DFT results

* hexagonal boron nitride, complex formed by a vacant boron site and beryllium incorporated on the boron sublattice: HSE06 (remark: Be_B–v_B(0) can rearrange into a lower defect; Be_B–v_B(0) has rearranged away from the named sites; Be_B–v_B can rearrange into a lower defect; shallow levels aren't counted) most positive stable net charge 0 e
* Sr₃ZnRhO₆ [R-3c, no. 167], Zn 2p XPS peak, reference: zinc, in space group 194: r2SCAN initial-state contribution to the binding energy shift -2.84 eV
* La₂Au₃SnGe₄ [P-4m2, no. 115]: r2SCAN resistivity × MFP, worst axis 40.1 ×10⁻¹⁶ Ω m²
* CaNiAs [I4₁md, no. 109]: r2SCAN 450 nm reflectance 38 %, 550 nm reflectance 51 %, 633 nm reflectance 57 %, 650 nm reflectance 57 %